inverse trirutile Cr2MoO6
functional: r2SCAN+U
mean on site force constant (Cr): 333 N/m
mean on site force constant (Mo): 487 N/m
mean on site force constant (O): 237 N/m

BaCu3P3 (space group Pm-3n)
functional: r²SCAN
mean Bader basin volume (Ba): 25.7 Å³
mean Bader basin volume (Cu): 13.9 Å³
mean Bader basin volume (P): 21.5 Å³

Ca2GeI6 (space group P-31m, No. 162)
functional: r2SCAN+rVV10
mean electron mass: 0.98 m_e

HfVSi (space group P4/nmm, No. 129), (101) surface, Hf-terminated, with Hf beneath
functional: r²SCAN
work function: 3.72 eV

LaPd2Si2 (space group P4/nmm, No. 129)
functional: r²SCAN
states at the Fermi level per eV per atom of its element (La 5d): 0.76
states at the Fermi level per eV per atom of its element (La 4f): 0.083
states at the Fermi level per eV per atom of its element (Pd 4d): 0.27
states at the Fermi level per eV per atom of its element (Si 3p): 0.45

K2FeO3 (space group C2/c, No. 15)
functional: r²SCAN
slowest magnon speed: 2.4 km/s

MoCrRu4ZnAl (space group P4/mmm, No. 123), (312) surface
functional: GGA-PBEsol
surface energy: 2.90 J/m2

LaCe3Ti4O12 (space group Pm, No. 6)
functional: r2SCAN+U
energy above hull: 3 meV/atom
density: 6.26 g/cm³

NiCu3 (space group Pm-3m, No. 221)
functional: r²SCAN
nearest neighbours (Ni–Cu): 2.51 Å

CaFe2Al3 (space group P4/mmm, No. 123), +1.12% shear strain between [110] and [001]
functional: MS2
net moment: 0.69 μB/atom

K2GeSiB6 (space group R3m)
functional: r²SCAN
density: 3.08 g/cm³
energy above competing phases: 42 meV/atom
cohesive energy: 4.83 eV/atom

GdO2 (space group C2/m), Gd and O on each other's sites, charge: 0
functional: r²SCAN
remark: ends as another defect, in which an exchanged atom lies far from the site that it was given
energy to exchange two nearby atoms: 9.08 eV

α-SnO (space group P4/nmm), Y on Sn's site
functional: HSE06
net spin moment (charge +1): 0 μB

IrPb (space group P63/mmc, No. 194)
functional: r²SCAN
energy of formation: 0.18 eV/atom

LaLuGeN2O2 (space group P3m1, No. 156)
functional: r²SCAN
remark: doubtful: the cell is unstable against strain in DFT
elastic constant C11: 146.3 GPa
elastic constant C12: 77.99 GPa
elastic constant C13: 76.62 GPa
elastic constant C33: 233.1 GPa
elastic constant C44: -15.88 GPa

SrCu3 (space group P63/mmc, No. 194)
functional: r²SCAN
interband ε2 (0.5 eV): 109
interband ε2 (0.75 eV): 61
interband ε2 (1 eV): 25
interband ε2 (1.25 eV): 12
interband ε2 (1.5 eV): 7.5
interband ε2 (2 eV): 6.2

Hf4C2AsS (space group P-6m2, No. 187), +1% uniaxial strain along [0001], other dimensions held
functional: GGA-PBEsol
calculated band gap: 0.00 eV

Na4ZnPd3O8 (space group C2/m, No. 12)
functional: r2SCAN + SOC
r2SCAN gap with the coupling: 0.52 eV

SnMo3S2Se6 (space group P-6m2)
functional: HSE06+D3(BJ)
calculated band gap: 0.00 eV

Co2Pd6Cu (space group Fmmm, No. 69)
functional: r2SCAN + SOC
orbital moments (spins along b, Co): 0.091 μB
orbital moments (spins along b, Cu): 0.003 μB
orbital moments (spins along c, Co): 0.079 μB
orbital moments (spins along c, Cu): 0.006 μB

EuAg2Zn3 (space group P6/mmm)
functional: r²SCAN
volume: 19.0 Å³/atom

Zr2Mn (space group P-3m1, No. 164)
functional: r²SCAN
largest spin moment within a sphere: 3.79 μB

LiGd2RhO6 (space group P21/c, No. 14)
functional: r²SCAN
magnetisation: 1.22 T
spin polarisation at Fermi level: 100 %

Sr4ZnAu (space group P4/mmm, No. 123)
functional: rev-vdW-DF2
energy of formation: -0.27 eV/atom

Nb2O3 (space group C2/c, No. 15), holes
functional: HSE06 + SOC
Seebeck coefficient at 600 K (doping 1e+18 per cm³): -2 μV/K
Seebeck coefficient at 600 K (doping 1e+19 per cm³): -2 μV/K
Seebeck coefficient at 600 K (doping 1e+20 per cm³): -2 μV/K
Seebeck coefficient at 600 K (doping 1e+21 per cm³): 0 μV/K

CuAlSe2(101) (I-42d)/Y2MoO6(110) (C2/c)
functional: r2SCAN+rVV10
work of separation: 0.64 J/m²
shortest distance across: 1.77 Å
interface dipole: 0.30 eV

Ca2MnSbO6 (space group P-1, No. 2)
functional: HSE06
calculated least direct gap: 2.74 eV
calculated band gap with spin-orbit coupling: 2.72 eV

Pb2H7NS (space group Cc, No. 9)
functional: GW (G0W0@HSE06)
calculated band gap: 2.86 eV

Bi3GaTe6 (space group R3m, No. 160)
functional: HSE06+D3
calculated band gap: 0.00 eV

Zn2PaBr8 (space group C2/m)
functional: r2SCAN+rVV10
band centre from the valence band top (filled shells, Br 4p): -3.49 eV

Cd5Te4Se (space group P3m1, No. 156)
functional: r2SCAN+rVV10 and r2SCAN
electron Frohlich coupling: 0.353
electron polaron binding: 7.6 meV
electron polaron mass: 0.12 m_e

Hf3Au2Ga4 (space group C2/m)
functional: r²SCAN
nearest neighbours (Ga–Ga): 2.51 Å
nearest neighbours (Au–Ga): 2.53 Å
nearest neighbours (Hf–Ga): 2.88 Å